DFT results

Task: estimate the r2SCAN meta-GGA result for NaTcRhP2 (I-4m2).
Answer: ε_2^inter(3 eV) 10 and ε_2^inter(5 eV) 10

Task: estimate the r2SCAN meta-GGA result for the Co-Ni-Al compound CoNi4Al5 (P4/mmm, no. 123).
Answer: ε_2^inter(3 eV) 12 and ε_2^inter(5 eV) 9.5

Task: estimate the r2SCAN meta-GGA result for Zr6FeGe2 (P-62m).
Answer: ε_2^inter(3 eV) 13 and ε_2^inter(5 eV) 10

Q: What does r2SCAN meta-GGA give for Y4SiCBi (Cmcm, no. 63)?
A: The ε_2^inter(3 eV) is 12 and the ε_2^inter(5 eV) is 9.0.

Task: estimate the r2SCAN meta-GGA result for Y8CAs3S3 (R-3m, no. 166).
Answer: ε_2^inter(0.5 eV) 35, ε_2^inter(0.75 eV) 13, ε_2^inter(1 eV) 5.1, ε_2^inter(1.25 eV) 5.0, ε_2^inter(1.5 eV) 4.8 and ε_2^inter(2 eV) 3.1

Task: estimate the r2SCAN meta-GGA result for K4Pa3SnO12 (Im-3m).
Answer: ε_2^inter(3 eV) 0.02 and ε_2^inter(5 eV) 3.1

Task: estimate the r2SCAN meta-GGA result for the Y-In-Al compound YIn2Al (P4/mmm, no. 123).
Answer: ε_2^inter(0.5 eV) 23, ε_2^inter(0.75 eV) 12, ε_2^inter(1 eV) 17, ε_2^inter(1.25 eV) 34, ε_2^inter(1.5 eV) 42 and ε_2^inter(2 eV) 36

Task: estimate the r2SCAN meta-GGA result for Sn3SbAs4 (Cmmm, no. 65).
Answer: ε_2^inter(0.5 eV) 72, ε_2^inter(0.75 eV) 18, ε_2^inter(1 eV) 7.9, ε_2^inter(1.25 eV) 22, ε_2^inter(1.5 eV) 58 and ε_2^inter(2 eV) 36

Task: estimate the r2SCAN meta-GGA result for the Sr-Ga-Sn compound Sr2GaSn (P21/m, no. 11).
Answer: ε_2^inter(0.5 eV) 3.0, ε_2^inter(0.75 eV) 6.4, ε_2^inter(1 eV) 7.9, ε_2^inter(1.25 eV) 13, ε_2^inter(1.5 eV) 12 and ε_2^inter(2 eV) 18

Q: What does r2SCAN meta-GGA give for the Pd-Zn-Al compound PdZn3Al12 (P4/mmm, no. 123)?
A: The ε_2^inter(3 eV) is 10 and the ε_2^inter(5 eV) is 2.6.

Task: estimate the r2SCAN meta-GGA result for the Sc-Ir-Pd-Al compound Sc3Ir2PdAl3 (P-62m, no. 189).
Answer: ε_2^inter(0.5 eV) 77, ε_2^inter(0.75 eV) 61, ε_2^inter(1 eV) 41, ε_2^inter(1.25 eV) 25, ε_2^inter(1.5 eV) 23 and ε_2^inter(2 eV) 19

Q: What does r2SCAN meta-GGA give for the Mg-Zr-Pt compound MgZrPt2 (Fm-3m, no. 225)?
A: The ε_2^inter(0.5 eV) is 92, the ε_2^inter(0.75 eV) is 38, the ε_2^inter(1 eV) is 12, the ε_2^inter(1.25 eV) is 6.8, the ε_2^inter(1.5 eV) is 5.2 and the ε_2^inter(2 eV) is 5.7.

Task: estimate the r2SCAN meta-GGA result for ZrCo4Ni (F-43m).
Answer: ε_2^inter(3 eV) 15 and ε_2^inter(5 eV) 9.1

Task: estimate the r2SCAN meta-GGA result for the Mg-Zr-Rh compound MgZr2Rh2 (P4/mbm, no. 127).
Answer: ε_2^inter(3 eV) 16 and ε_2^inter(5 eV) 11

Q: What does r2SCAN meta-GGA give for yttrium palladium germanide (Y2PdGe6) (Amm2, no. 38)?
A: The ε_2^inter(3 eV) is 16 and the ε_2^inter(5 eV) is 8.0.

Task: estimate the r2SCAN meta-GGA result for the Mn-Cu-Al compound MnCuAl (P4/nmm, no. 129).
Answer: ε_2^inter(3 eV) 13 and ε_2^inter(5 eV) 9.6